Calculated properties

At the r2SCAN + SOC level, conduction-band electrons in AgBa₂Bi (#225) (remark: The undoped crystal's own electrons and holes change the coefficient by 10 μV/K or more up to 10¹⁸ per cm³ at 300 K, up to 10¹⁹ at 600 K and up to 10²⁰ at 900 K, and the second set's often at heavier doping and lower temperature too. Those values hang on the gap, and on giving electrons and holes the same relaxation time. r2SCAN usually makes a gap too narrow. HSE06 gives these bands a gap of 0.23 eV) shows a Seebeck coefficient α for a doping density of 1e+18/cm³ at 600 K of -54 μV K⁻¹, a Seebeck coefficient α for a doping density of 1e+19/cm³ at 600 K of -188 μV K⁻¹, a Seebeck coefficient α for a doping density of 1e+20/cm³ at 600 K of -178 μV K⁻¹ and a Seebeck coefficient α for a doping density of 1e+21/cm³ at 600 K of -47 μV K⁻¹.